First-principles data

Sc5InGa3 (P63/mcm) by r2SCAN meta-GGA -> mean Bader atomic volume of scandium 13.1 Å³, mean Bader atomic volume of indium 25.8 Å³, mean Bader atomic volume of gallium 30.9 Å³
K₂Cr₂HAsO₁₀ (P3₂21) by r2SCAN meta-GGA -> mean Bader atomic volume of potassium 19.3 Å³, mean Bader atomic volume of chromium 7.5 Å³, mean Bader atomic volume of hydrogen 1.1 Å³, mean Bader atomic volume of arsenic 7.9 Å³, mean Bader atomic volume of oxygen 18.0 Å³
MgIn₁₁ (P4/mmm) by r2SCAN meta-GGA -> mean Bader atomic volume of magnesium 8.6 Å³, mean Bader atomic volume of indium 27.2 Å³
Rb₂ScF₅ (C2/m) by r2SCAN meta-GGA -> mean Bader atomic volume of rubidium 24.8 Å³, mean Bader atomic volume of scandium 8.1 Å³, mean Bader atomic volume of fluorine 16.0 Å³
C₇H₅KOS (C2/c) by r2SCAN+rVV10 -> mean Bader atomic volume of potassium 20.6 Å³, mean Bader atomic volume of hydrogen 6.9 Å³, mean Bader atomic volume of carbon 10.8 Å³, mean Bader atomic volume of oxygen 16.7 Å³, mean Bader atomic volume of sulfur 30.8 Å³
C₁₆H₂₂F₄I₂N₂ (P1̄) by r2SCAN+rVV10 -> mean Bader atomic volume of carbon 8.5 Å³, mean Bader atomic volume of hydrogen 6.6 Å³, mean Bader atomic volume of nitrogen 11.3 Å³, mean Bader atomic volume of iodine 39.7 Å³, mean Bader atomic volume of fluorine 15.0 Å³
Cu₂MgSe₂ (R3̄m) by r2SCAN meta-GGA -> mean Bader atomic volume of copper 13.6 Å³, mean Bader atomic volume of magnesium 6.0 Å³, mean Bader atomic volume of selenium 28.4 Å³
NbNiCu (P6̄m2) by r2SCAN meta-GGA -> mean Bader atomic volume of niobium 13.6 Å³, mean Bader atomic volume of nickel 13.2 Å³, mean Bader atomic volume of copper 12.7 Å³
Zr₂AuGa₃ (Fmmm) by r2SCAN meta-GGA -> mean Bader atomic volume of zirconium 15.3 Å³, mean Bader atomic volume of gold 23.3 Å³, mean Bader atomic volume of gallium 17.8 Å³
LaRhGe3 (I4mm) by r2SCAN meta-GGA -> mean Bader atomic volume of lanthanum 21.8 Å³, mean Bader atomic volume of rhodium 20.4 Å³, mean Bader atomic volume of germanium 19.0 Å³
CaAuGa₃ (Cmcm) by r2SCAN meta-GGA -> mean Bader atomic volume of calcium 14.3 Å³, mean Bader atomic volume of gold 27.9 Å³, mean Bader atomic volume of gallium 18.9 Å³
CmBr₂F (R3m) by r2SCAN+rVV10 -> mean atomic basin volume of curium from Bader analysis 18.0 Å³, mean Bader atomic volume of bromine 35.6 Å³, mean Bader atomic volume of fluorine 11.2 Å³
RbTlS4 (P1) by r2SCAN+rVV10 -> mean Bader atomic volume of rubidium 27.5 Å³, mean Bader atomic volume of thallium 32.8 Å³, mean Bader atomic volume of sulfur 27.6 Å³
K₂LaYS₄ (P2/m) by r2SCAN+rVV10 -> mean Bader atomic volume of potassium 21.1 Å³, mean Bader atomic volume of lanthanum 21.0 Å³, mean Bader atomic volume of yttrium 14.9 Å³, mean Bader atomic volume of sulfur 34.7 Å³
Ba2Ga3Ge5 (P-4m2) by r2SCAN meta-GGA -> mean Bader atomic volume of barium 26.1 Å³, mean Bader atomic volume of gallium 21.3 Å³, mean Bader atomic volume of germanium 23.1 Å³
Ti₄VSe₈ (C2/m) by r2SCAN meta-GGA -> mean Bader atomic volume of titanium 9.8 Å³, mean Bader atomic volume of vanadium 11.3 Å³, mean Bader atomic volume of selenium 27.8 Å³
La₆FeGa₂ (P6̄2m) by r2SCAN meta-GGA -> mean Bader atomic volume of lanthanum 28.1 Å³, mean Bader atomic volume of iron 28.7 Å³, mean Bader atomic volume of gallium 34.2 Å³
Mg₃Mn₅O₄(BO₃)₄ (P1) by r2SCAN+U -> mean Bader atomic volume of magnesium 4.7 Å³, mean Bader atomic volume of manganese 8.4 Å³, mean Bader atomic volume of boron 1.6 Å³, mean Bader atomic volume of oxygen 13.4 Å³
YGeSbO5 (Pbca) by r2SCAN meta-GGA -> mean Bader atomic volume of yttrium 12.3 Å³, mean Bader atomic volume of germanium 7.8 Å³, mean Bader atomic volume of antimony 19.0 Å³, mean Bader atomic volume of oxygen 14.2 Å³
Ag₂ICl₂ (Immm) by r2SCAN+rVV10 -> mean Bader atomic volume of silver 18.1 Å³, mean Bader atomic volume of iodine 37.8 Å³, mean Bader atomic volume of chlorine 27.7 Å³
K₃PuF₆ (P2₁/c) by r2SCAN+U -> mean Bader atomic volume of potassium 20.2 Å³, mean Bader atomic volume of plutonium 19.3 Å³, mean Bader atomic volume of fluorine 18.6 Å³
Hf₄PdAl (I422) by r2SCAN meta-GGA -> mean Bader atomic volume of hafnium 19.1 Å³, mean Bader atomic volume of palladium 24.4 Å³, mean Bader atomic volume of aluminum 17.9 Å³
Li3Au5 (Cmmm) by r2SCAN meta-GGA -> mean Bader atomic volume of lithium 3.2 Å³, mean Bader atomic volume of gold 23.1 Å³
Li₂Sr₃Zn₂P₄ (P3̄m1) by r2SCAN meta-GGA -> mean Bader atomic volume of lithium 3.6 Å³, mean Bader atomic volume of strontium 19.3 Å³, mean Bader atomic volume of zinc 15.3 Å³, mean Bader atomic volume of phosphorus 34.8 Å³